Calculated properties

* orthorhombic AlInN2(100) [wurtzite (11-20)] on top of orthorhombic MgB7(001): r²SCAN+rVV10 ideal work of separation 3.40 J/m², minimum atom–atom distance between film and substrate 1.54 Å, interface dipole -0.770 eV
* CsCr2TiO8 in C2/m: r²SCAN+U N(EF) 0.15 per eV per atom
* ordered GaTe0.25S0.75 in Cm, no. 8, sheet, 1-layer-thick film: r²SCAN+D3(BJ) cleavage energy Ecl 0.25 J/m²
* Cu2Ga2Te3Se in C2, no. 5: GW (G0W0 from r²SCAN) Z factor at the valence band edge 0.72, quasiparticle weight at the conduction band minimum 0.77
* Mg2TiPd3 in Cmmm: r²SCAN bulk resistivity times mean free path along the axis where the product is largest 13.1 ×10⁻¹⁶ Ω m²
* CaPtIn in Pnma, no. 62: r²SCAN+rVV10 magnetic moment 0.00 μB per atom
* LaCo2Ga2B in P4/mmm, no. 123: r²SCAN interband imaginary permittivity ε″ at 0.5 eV 51, interband imaginary permittivity ε″ at 0.75 eV 28, interband imaginary permittivity ε″ at 1 eV 21, interband imaginary permittivity ε″ at 1.25 eV 21, interband imaginary permittivity ε″ at 1.5 eV 18, interband imaginary permittivity ε″ at 2 eV 17
* YCu2Sn in Fm-3m, no. 225: PET-OMAD-S (machine-learned potential) Voigt–Reuss–Hill shear modulus 33.39 GPa, Young's modulus (Voigt–Reuss–Hill average) 89.42 GPa, elastic constant C11 126.0 GPa, elastic constant C12 75.88 GPa, elastic constant C44 40.45 GPa, Voigt-Reuss-Hill Poisson ratio ν_VRH 0.339